Computed values

| Crystal | Space group | System | Functional | Remark | Result |
|---|---|---|---|---|---|
| Ti₂CoIr₉ | P4/mmm, no. 123 | iridium-193 Mössbauer spectra | r2SCAN | - | mean isomer shift δ with respect to metallic iridium 0.62 mm/s |
| Ca₂GaBi₂ | Cmc2₁, no. 36 | - | r2SCAN+rVV10 | - | real permittivity ε′ at 633 nm 14; ε″(633 nm) 19 |
| EuTa₂N₄ | Cmcm, no. 63 | - | HSE06 | - | computed band-gap energy 0.00 eV |
| Ag₂PdO₂ | Immm, no. 71 | conduction electrons | HSE06 + SOC | - | maximum S²σ/τ at 300 K 5.1 ×10¹⁰ W/(m K² s); maximum S²σ/τ at 600 K 18 ×10¹⁰ W/(m K² s); maximum S²σ/τ at 900 K 35 ×10¹⁰ W/(m K² s) |
| Ti₂CuGe₂ | C2/m, no. 12 | - | r2SCAN | - | ρ × λ (worst axis) 21.8 ×10⁻¹⁶ Ω m² |
| Ru₂NbAl | Fm-3m, no. 225 | - | r2SCAN | - | interband imaginary permittivity ε″ at 0.5 eV 6.4; interband imaginary permittivity ε″ at 0.75 eV 8.5; interband imaginary permittivity ε″ at 1 eV 11; interband imaginary permittivity ε″ at 1.25 eV 13; interband imaginary permittivity ε″ at 1.5 eV 17; interband imaginary permittivity ε″ at 2 eV 22 |
| Ca₂LaTaO₆ | C2/m, no. 12 | - | r2SCAN | - | distance to the convex hull 107 meV/atom; cohesion energy 6.65 eV/atom; calculated density 5.76 g/cm3; heat of formation with spin-orbit effects included -3.338 eV/atom |
| TiPd2Zn3 | P4mm | - | r2SCAN | - | enthalpy of formation -0.43 eV/atom |
| C₁₄H₁₆N₂S₆ | P-1, no. 2 | under an applied pressure of 4 GPa | r2SCAN+D3(BJ) | - | average volume per atom 9.3 Å³ per atom |
| Rb₃Ba₂UTe₆ | C2/m, no. 12 | - | r2SCAN+rVV10 | - | distance to the convex hull 5 meV/atom; cohesion energy 3.81 eV/atom; calculated density 5.01 g/cm3; heat of formation with spin-orbit effects included -1.486 eV/atom |
| PtCrRhO₆ | P-31c, no. 163 | - | r2SCAN | - | ρ × λ (worst axis) 51.3 ×10⁻¹⁶ Ω m²; current spin polarization 100 % |
| ScCoAl2 | Cmcm | - | r2SCAN | - | unscreened plasma energy of the conduction electrons 4.05 eV; lowest principal unscreened plasma frequency 3.63 eV; lowest volume plasmon energy Ep 15.97 eV; αs (opaque sample) 42 %; visible light transmittance of a 10 nm film 22 %; width of the energy range where the principal components of Re ε differ in sign 0.00 eV |
| YPt₂In₃ | P6/mmm, no. 191 | - | r2SCAN | - | avg. Bader charge (Y) 1.76 e; avg. Bader charge (Pt) -1.23 e; avg. Bader charge (In) 0.23 e |
| Pnnm Pd2B(010) on Pnnm PtO2(110) | - | - | r2SCAN+rVV10 | - | shortest nearest-neighbour distance across the interface 1.36 Å; interface dipole (ID) -2.53 eV |
| SrCu₄Si₂ | I4/mcm, no. 140 | - | r2SCAN | - | density of states at the Fermi level 0.29 per eV per atom |
| jadarite NaLiHSiB₃O₈ | - | - | vdW-DF-cx | - | enthalpy of formation -2.40 eV/atom |
| AlAs₁₋ₓPₓ (x = 0.25)/GaAs₁₋ₓPₓ (x = 0.25) interface grown on GaAs(110) | - | - | HSE06 + SOC | - | band offset CBM(GaAs₀.₇₅P₀.₂₅) − CBM(AlAs₀.₇₅P₀.₂₅) 0.073 eV; band offset VBM(AlAs₀.₇₅P₀.₂₅) − VBM(GaAs₀.₇₅P₀.₂₅) -0.587 eV; computed energy gap of AlAs₀.₇₅P₀.₂₅ 1.982 eV; computed energy gap of GaAs₀.₇₅P₀.₂₅ 1.468 eV |
| EuAuAl₆ | P4/mmm, no. 123 | - | r2SCAN | - | number of electrons per f.u. not assigned to any atom 0.55 |
| CuNiO₂ | C2/m, no. 12 | ε_biax = -0.5% in the (001) plane | PET-OMat-S (machine-learned potential) | - | lowest optical-branch frequency at the BZ center (negative for an imaginary mode) 138.9 1/cm |
| Mg4Nb2O9 | P-3c1 | interstitial O | r2SCAN with HSE06 band edges | - | zero-phonon line (ZPL) for electron capture at q = -1 2.67 eV; relaxation energy for electron capture in charge state -1 1.22 eV; mean phonon energy ħω for electron capture at q = -1 67 meV; lower limit of the Huang-Rhys parameter for electron capture at q = -1 18.3; classical nonradiative multiphonon (NMP) barrier for electron capture in charge state -1 0.43 eV; PL peak position for radiative electron capture by the -1 charge state 1.45 eV |
| TlSrIO₆ | P-31c, no. 163 | - | HSE06 | - | computed band-gap energy 3.27 eV |
| CdGeAsP | I2₁2₁2₁, no. 24 | mobile holes (h⁺) | r2SCAN + SOC | The undoped crystal's own electrons and holes change the coefficient by 10 μV/K or more up to 10¹⁸ per cm³ at 900 K, and the second set's often at heavier doping and lower temperature too. Those values hang on the gap, and on giving electrons and holes the same relaxation time. r2SCAN usually makes a gap too narrow. HSE06 gives these bands a gap of 1.07 eV | thermoelectric power at 300 K and a carrier density of 1e+18 cm⁻³ 368 uV/K; thermoelectric power at 300 K and a carrier density of 1e+19 cm⁻³ 205 uV/K; thermoelectric power at 300 K and a carrier density of 1e+20 cm⁻³ 107 uV/K; thermoelectric power at 300 K and a carrier density of 1e+21 cm⁻³ 46 uV/K |
| tetragonal K₂PtCl₄ (111) on top of cubic Si (110), fit 2 | - | - | r2SCAN+rVV10 with HSE06 band edges | - | band offset VBM(K₂PtCl₄) − VBM(Si) -1.77 eV; band offset CBM(K₂PtCl₄) − CBM(Si) 0.181 eV |
| ZnGa₂GeN₄ | I-42m, no. 121 | - | r2SCAN | - | largest eigenvalue of κ_lat (r2SCAN, phonon BTE, T = 300 K) 88.60 W m⁻¹ K⁻¹ |
| Sr2Au4GaSn3 | P-4m2 | - | r2SCAN | - | spectral reflectance R(λ) at 450 nm 49 %; spectral reflectance R(λ) at 550 nm 57 %; spectral reflectance R(λ) at 633 nm 60 %; spectral reflectance R(λ) at 650 nm 61 % |
| Cr₅S₈ | C2/m, no. 12 | - | r2SCAN | - | elongation of the Wulff shape 1.33; equilibrium crystal shape (ECS) flatness 1.02; dominant facet family's share of the equilibrium crystal shape (ECS) area 63 %; weighted surface energy of the Wulff shape 0.61 J m-2; formation energy E_f of 5 nm NPs -0.882 eV/atom; sphericity of the Wulff shape 0.85 |
| La₂Au₃Ga | Pmm2, no. 25 | - | HSE06 | without LO-TO splitting | ω_max(Γ) 196 1/cm |
| Sc₆SiSe₅ | C2/m, no. 12 | - | r2SCAN | - | spectral reflectance R(λ) at 450 nm 28 %; spectral reflectance R(λ) at 550 nm 27 %; spectral reflectance R(λ) at 633 nm 21 %; spectral reflectance R(λ) at 650 nm 21 % |
| SrLa₂Rh₉ | R-3m, no. 166 | - | r2SCAN | - | average volume per atom 18.1 Å³ per atom |
| Ca₂FeNbO₆ | P2₁/c, no. 14 | calculated at 600 K | r2SCAN+U | - | lattice contribution to the thermal conductivity parallel to a 3.0 W m⁻¹ K⁻¹; b-axis lattice thermal conductivity 2.7 W m⁻¹ K⁻¹; lattice thermal conductivity along [001] 3.0 W m⁻¹ K⁻¹ |
| Y₂SnGe | P2₁/m, no. 11 | - | r2SCAN | - | unscreened plasma energy of the conduction electrons 3.57 eV; lowest principal unscreened plasma frequency 1.77 eV; lowest volume plasmon energy Ep 14.36 eV; αs (opaque sample) 52 %; visible light transmittance of a 10 nm film 28 %; width of the energy range where the principal components of Re ε differ in sign 0.13 eV |
| SrYNpO₆ | P-31c, no. 163 | - | r2SCAN shifted to the HSE06 gap + SOC | - | static refractive index n(0) 1.98; high-frequency dielectric constant ε∞ 3.91; 589 nm refractive index 2.05; long-wavelength birefringence 0.146; birefringence Δn at 589 nm 0.162; Abbe no. 17 |